r²SCAN run on Ag2HfTiO5 (P-1) finished: cell volume V (Z = 4) = 482.8 Å³, volume per atom = 13.41 Å³
SevenNet-l3i5 (machine-learned potential) run on Zn3Be2SSe4 (I-4m2) finished: cell volume V (Z = 2) = 408.6 Å³
SevenNet-l3i5 (machine-learned potential) run on Ga2Cs2AsPO (Cm) finished: cell volume V = 383.1 Å³, number of atoms in the cell = 14, volume per atom = 27.36 Å³
LDA run on AgScS2 (P-3m1) finished: cell volume V (Z = 1) = 70.83 Å³, volume per atom = 17.71 Å³
r²SCAN run on Mo2AsP3 (Cm) finished: cell volume V = 183.6 Å³, number of formula units Z = 2
PET-MAD-S 1.6 (machine-learned potential) run on SnGeSi5C (I-4) finished: cell volume V = 297.9 Å³, number of formula units Z = 2, volume per atom = 18.62 Å³
HSE06 run on Ir3Ga2Al (P4/mmm) finished: cell volume V (6 atoms) = 81.79 Å³, volume per atom = 13.63 Å³
LDA run on 2H-niobium disulphide (P6_3/mmc) finished: cell volume V = 106.0 Å³, number of atoms in the cell = 6
GFN1-xTB (tight binding) run on alpha-tin (Fd-3m) finished: cell volume V (8 atoms) = 275.5 Å³, volume per atom = 34.43 Å³
PBE run on Al4CuPd (P4/mmm) finished: cell volume V = 102.5 Å³, number of atoms in the cell = 6
r²SCAN run on TlLiK2F6 (Fm-3m) finished: cell volume V (40 atoms) = 581.6 Å³, volume per atom = 14.54 Å³
r²SCAN run on Ir4LaCsGe2Si2 (P4mm) finished: cell volume V = 216.5 Å³, number of atoms in the cell = 10, volume per atom = 21.65 Å³
PBE run on KGaBr3 (R3c) finished: cell volume V (hexagonal axes) = 953.7 Å³, number of atoms in the cell = 30, volume per atom = 31.79 Å³
PBEsol run on Ga4SbP3 (P-43m) finished: cell volume V = 175.8 Å³, number of atoms in the cell = 8
GAM run on SnInCu (R-3m) finished: cell volume V (hexagonal axes, 18 atoms) = 421.1 Å³, volume per atom = 23.40 Å³
PBEsol run on Ga4As3Bi (P-43m) finished: cell volume V (8 atoms) = 198.3 Å³